First-principles data

Within r2SCAN meta-GGA, Sc4Cu3Zn (Pmmm) is found to have a N(EF) of 0.66 per eV per atom.
Within r2SCAN meta-GGA, La2CuAg (Pmn2_1) is found to have a N(EF) of 0.51 per eV per atom.